When B1 zirconium mononitride (ZrN) is calculated with PBEsol, the linear CTE α$_{avg}$ (300 K) is 6.108 ppm/K, the Grüneisen γ(300 K) is 1.778, the constant-pressure heat capacity at room temperature is 39.92 J/(mol K) and the absolute entropy at 298.15 K is 37.44 J/(mol K). When ZrN (Fm-3m) is measured, the linear thermal expansion coefficient is 7.2 10⁻⁶/K (mean), the heat capacity is 39.6 J/(mol K) (rock salt) and the standard entropy is 38.86 J/(mol K) (298 K). When hexagonal vanadium diboride (VB2) is calculated with PBEsol, the linear CTE α$_{avg}$ (300 K) is 5.386 ppm/K, the Grüneisen γ(300 K) is 1.465, the constant-pressure heat capacity at room temperature is 45.57 J/(mol K) and the absolute entropy at 298.15 K is 30.72 J/(mol K). When VB2 (P6/mmm) is measured, the linear thermal expansion coefficient is 7.6 10⁻⁶/K, the heat capacity is 46.98 J/(mol K) (298 K) and the standard entropy is 30.12 J/(mol K) (298.15 K). When antifluorite Li2Te (Fm-3m) is calculated with PBEsol, the linear CTE α$_{avg}$ (300 K) is 23.25 ppm/K, the Grüneisen γ(300 K) is 1.153, the constant-pressure heat capacity at room temperature is 68.76 J/(mol K) and the absolute entropy at 298.15 K is 88.83 J/(mol K). When silicon-II (Si) is calculated with PBEsol, the linear CTE α$_{avg}$ (300 K) is 11.67 ppm/K, the Grüneisen γ(300 K) is 1.620, the constant-pressure heat capacity at room temperature is 22.88 J/(mol K) and the absolute entropy at 298.15 K is 25.78 J/(mol K). In experiments on Si (Fd-3m), the Grüneisen parameter is 0.44 (single crystal, 300 K) and the heat capacity is 20 J/(mol K) (at STP). In experiments on Si (cubic, Fd-3m), the standard entropy is 4.5 cal/(mol K). In experiments on Si (fcc, Fd-3m), the linear thermal expansion coefficient is 2.5 10⁻⁶/K (293 K).